First-principles data

| crystal | space group | theory | remark | result |
|---|---|---|---|---|
| WZ indium phosphide | - | PET-OMat-S (machine-learned potential) | - | conventional cell volume 105.8 Å³; number of formula units Z 2; volume per atom 26.45 Å³ |
| C10H14O5 | Cc | r²SCAN+rVV10 | - | conventional cell volume 941.9 Å³; number of atoms in the cell 116; volume per atom 8.120 Å³ |
| YZn5 | F-43m | PBEsol | - | conventional cell volume 398.7 Å³; number of atoms in the cell 24; volume per atom 16.61 Å³ |
| ZrNbHg6 | Amm2 | PET-MAD-S 1.6 (machine-learned potential) | - | conventional cell volume 994.6 Å³; number of atoms in the cell 48 |
| α-quartz GeO2 | P3121 | PW91 | - | conventional cell volume 129.6 Å³; number of atoms in the cell 9 |
| LiSnSe2 | R-3m | HSE06 | - | conventional cell volume (hexagonal axes, Z = 3) 263.0 Å³; volume per atom 21.92 Å³ |
| Sr3Co2WO9 | P1 | r²SCAN+U | - | conventional cell volume 176.8 Å³; number of atoms in the cell 15 |
| Mg5Ti13O30 | Cm | r²SCAN+U | - | conventional cell volume (Z = 4) 2202 Å³ |
| Ca3LaMn2Ir2O12 | P1 | r²SCAN+U | - | conventional cell volume (Z = 1) 233.0 Å³ |
| Hf2Ti2NiPd | Pmn21 | PBEsol | - | conventional cell volume (Z = 2) 204.1 Å³; volume per atom 17.01 Å³ |
| RbGa3Te4 | P2/m | r²SCAN+rVV10 | - | conventional cell volume 538.4 Å³; number of formula units Z 2 |
| La4Ga6O15 | Ima2 | r²SCANh | - | conventional cell volume (100 atoms) 1349 Å³ |
| AlIn3N2PAs | Pm | MACE-MPA-0 (machine-learned potential) | - | conventional cell volume (8 atoms) 153.5 Å³ |
| SrNdCrO4 | I4mm | HSE06 | - | conventional cell volume 180.6 Å³; number of atoms in the cell 14; volume per atom 12.90 Å³ |
| SrBiCuSe3 | P2_1/m | r²SCAN+rVV10 | - | conventional cell volume (Z = 2) 313.0 Å³; volume per atom 26.08 Å³ |
| ordered Cs0.5K0.5PtO2 | Amm2 | MACE-MPA-0 (machine-learned potential) | doubtful: it relaxed to a cell whose proportions differ from the given one's by over 8% | conventional cell volume 356.8 Å³; number of atoms in the cell 16; volume per atom 22.30 Å³ |
| Sc2Mg2PtAuZn2 | P-4m2 | r2SCAN | - | conventional cell volume 139.3 Å³; number of atoms in the cell 8 |
| Zn3S2Se | R3 | PBEsol | - | conventional cell volume (hexagonal axes) 729.4 Å³; number of atoms in the cell 36 |
| Zr6VRu5 | Immm | r2SCAN | - | conventional cell volume (24 atoms) 421.9 Å³; volume per atom 17.58 Å³ |
| GeAsTe2 | P4/mmm | r²SCAN+rVV10 | - | conventional cell volume (4 atoms) 102.4 Å³ |
| Al2B2N3P | P3m1 | PET-OMat-S (machine-learned potential) | - | conventional cell volume 79.63 Å³; number of atoms in the cell 8 |
| WMo3S8 | P-6m2 | PET-OMat-S+D3(BJ) (machine-learned potential) | - | conventional cell volume 210.2 Å³; number of formula units Z 1 |
| ordered Ba0.5Sr0.5F | R-3m | SOGGA | - | conventional cell volume (hexagonal axes) 328.0 Å³; number of atoms in the cell 12 |
| TiTa | P4/nmm | EAM (force field) | - | conventional cell volume 71.72 Å³; number of formula units Z 2 |